Simulation summary

Compound & Symmetry & Method & Remark & Result \\
\hline
Ag5SeF2 & No. 8 & r²SCAN & - & plasma frequency 2.75 eV; √⟨v_F²⟩ 4.97 ×10⁵ m/s; ρλ 34.0 ×10⁻¹⁶ Ω m²; min. plasma freq. 1.97 eV; Drude plasma energy (maximum over directions) 3.41 eV; resistivity scaling figure of merit ρλ for the best axis 22.1 ×10⁻¹⁶ Ω m² \\
manganese sulfide (Mn17S18) & No. 166 & r²SCAN & - & magnetic moment per atom 0.10 μ_B/atom \\
MgTi4Rh5 & P4/mmm & r²SCAN & - & atomic volume 14.8 Å³/atom \\
Ga4P2AsSb & P3m1 & r²SCAN & doubtful & lattice thermal conductivity κL along c at 300 K 18.55 W/mK \\